Simulation summary

formula; space group; method; result
tetragonal Er2RuAu3Sn2; P-4m2; DFT (r2SCAN); volume of the unit cell (8 atoms) 165.5 Å³
Cd2ZnS2Se; Cm; DFT (LDA); "unit cell volume (Z = 2) 273.8 Å³; volume per atom 22.82 Å³"
tetragonal AuGaGeSe4; I-4; GAM; "volume of the unit cell 387.6 Å³; number of atoms in the cell 14; volume per atom 27.68 Å³"
o-Fe7C3; Pnma; optB86b-vdW; unit cell volume (40 atoms) 355.6 Å³
hexagonal HgP2; P63/mmc; MACE-MPA-0 (machine-learned potential); "unit cell volume 150.7 Å³; number of atoms in the cell 6; volume per atom 25.12 Å³"
cubic antiperovskite Ca3GeO; Pm-3m; DFT (LDA); "cell volume V 99.86 Å³; number of atoms in the cell 5"
orthorhombic PbZn4S3Se2; Imm2; r²SCAN+rVV10; "unit-cell volume 461.1 Å³; number of atoms in the cell 20"
hexagonal Sc2Pd3Ag3; P63/mmc; DFT (r2SCAN); volume of the unit cell (Z = 2) 267.5 Å³
Sc6N5; C2/m; OFR2; "unit cell volume 273.6 Å³; number of atoms in the cell 22"
monoclinic ZnCdHgO3; C2/m; DFT (r2SCAN); unit cell volume (24 atoms) 317.4 Å³
monoclinic K2C3O7; C2; DFT (PBEsol); "cell volume 344.6 Å³; number of atoms in the cell 24"
trigonal Al4PAsSb2; P3m1; PET-OMat-S (machine-learned potential); "volume of the conventional unit cell 208.3 Å³; number of formula units Z 1; volume per atom 26.03 Å³"
wurtzite GaAs; P63mc; DFT (LDA); "unit cell volume 89.50 Å³; number of atoms in the cell 4; volume per atom 22.37 Å³"
simonite (TlHgAs3S6); -; r²SCAN+rVV10; "conventional cell volume 1095 Å³; number of atoms in the cell 44"
orthorhombic Hf3TaCN3; Pmmm; DFT (r2SCAN); "volume of the conventional unit cell 92.30 Å³; number of formula units Z 1; volume per atom 11.54 Å³"
Pb3CdSn2Se6; Amm2; vdW-DF3-opt1; "unit cell volume 646.7 Å³; number of formula units Z 2"
monoclinic strontium yttrium niobate; P21/c; DFT (PBE); cell volume (Z = 2) 287.0 Å³
hexagonal Ta2W3N5; P-6m2; DFT (r2SCAN); cell volume V (10 atoms) 104.1 Å³
tetragonal Au2PbSb; P4/mmm; DFT (r2SCAN); "volume of the unit cell 97.38 Å³; number of atoms in the cell 4"
rhombohedral KLi2Sb; R-3m; hybrid DFT (HSE06); "unit cell volume (hexagonal axes) 334.8 Å³; number of formula units Z 3"
tetragonal cesium strontium chloride; -; DFT (PBEsol); "conventional cell volume 341.4 Å³; number of formula units Z 2"
orthorhombic ZnCrFeO4; Imma; PBE+U; "unit-cell volume (28 atoms) 307.4 Å³; volume per atom 10.98 Å³"
trigonal BiNi2Re2SbO14; P3; r²SCAN+U+rVV10; "unit-cell volume (20 atoms) 273.0 Å³; volume per atom 13.65 Å³"
monoclinic Cd4S3Se; C2/m; PET-OMAD-S (machine-learned potential); "unit cell volume 326.0 Å³; number of formula units Z 2"